First-principles data

Compound  Symmetry  Case  Theory  Remark  Result
CoRh5Ti6  Cmmm  -  DFT-r2SCAN  -  nearest-neighbour Ti–Co distance 2.64 Å; nearest-neighbour Ti–Rh distance 2.64 Å
SrNiH6  R-3m  -  HSE06+BSE  -  E_onset (α = 10 μm⁻¹) 2.950 eV; reflectivity R(λ = 589 nm) 19.87 %; n(589 nm) 2.608
Bi2MnO6Sc  C2/c  -  r2SCAN+U  -  n-type DOS effective mass 9.3 m_0; electron effective density of states (Nc) at room temperature 7.1e+20 cm^-3; gap to the next-higher conduction band in the same spin channel 0.02 eV; hole effective mass 7.8 m_0; hole density-of-states effective mass 9.3 m_0; VB effective density of states at room temperature 7.1e+20 cm^-3
Li4S4Sb  Cmcm  121Sb Mössbauer spectrum  DFT-r2SCAN  -  Sb isomer shift relative to InSb -2.57 mm/s; Sb quadrupole interaction eQV_zz -1.63 mm/s; EFG tensor eigenvalue V_zz for Sb 3.72 ×10²¹ V/m²; antimony electric field gradient (EFG) asymmetry parameter 0.63
FeNi5Ti6  P2/m  -  DFT-r2SCAN  -  DOS at E_F 0.93 per eV per atom
CoSiF6  R-3  -  r2SCAN+U  -  K_0 38 GPa
CrVO4-type O4PTl  -  -  r2SCAN shifted to the HSE06 gap  -  calculated absorption onset relative to the band gap 1.72 eV; photon energy at which the direct absorption coefficient reaches 10 μm⁻¹ 4.76 eV; α_direct at λ = 589 nm 0.00 per μm; η_max of an ideal 0.5 μm thick solar cell (direct transitions only) 0.3 %
ordered W0.5Mo0.5S2  Amm2  W vacancy, in the growth that favours it most  r2SCAN+rVV10 with HSE06 band edges  further charges may be stable  formation energy at the VBM for charge state +2 5.22 eV; formation energy at the VBM for charge state +1 4.45 eV; formation energy at the VBM for charge state 0 4.26 eV; formation energy at the VBM for charge state -1 4.66 eV; formation energy at the VBM for charge state -2 5.45 eV; formation energy at the VBM for charge state -3 6.76 eV
Ti2AgC  R-3m  -  DFT-r2SCAN  -  average partial charge on titanium by Bader partitioning 1.48 e; average partial charge on silver by Bader partitioning -0.85 e; average partial charge on carbon by Bader partitioning -2.10 e
Al3C3Ti  P63/mmc  -  DFT-r2SCAN  -  G-modulus 146 GPa; modulus of elasticity 350 GPa; Poisson's ratio ν 0.20; mass density 3.58 g/cm³; incompressibility K 192 GPa; universal anisotropy factor A_U 0.09
B2Co9Ge4  I-42m  -  DFT-r2SCAN  -  unsigned quadrupole coupling constant (QCC) of B 0.748 MHz; highest B NQR frequency 0.388 MHz
C14H12S6  C2/c  -  r2SCAN+rVV10  -  formation energy relative to the convex hull 170 meV per atom; crystal binding energy relative to isolated atoms 4.78 eV atom⁻¹; mass density 1.64 g/cm³
KTaxNb1−xO3 (x = 0.5)/SrSnO3 heterojunction (substrate: SrSnO3(001))  -  -  a dielectric-dependent hybrid+SOC  -  valence-band edge of KTa0.5Nb0.5O3 above that of SrSnO3 0.642 eV; calculated energy gap of KTa0.5Nb0.5O3 3.181 eV; calculated energy gap of SrSnO3 4.281 eV
Ca6O17P4Sr  R-3m  -  r2SCAN+SOC  -  SOC-induced valence-band spin splitting 0.00 meV; spin-splitting coefficient α_VB 0.00 eV Å; magnitude of the conduction-band spin splitting 0.00 meV; CB spin-splitting coefficient α 0.00 eV Å
B2C5LiN  Amm2  -  DFT-r2SCAN  -  formation enthalpy -0.39 eV atom⁻¹
4H-Ge  P63/mmc  +2% uniaxial strain along [0001]  DFT-r2SCAN  -  strain energy 4.213 meV per atom; uniaxial tensile stress (negative in compression) 3.018 GPa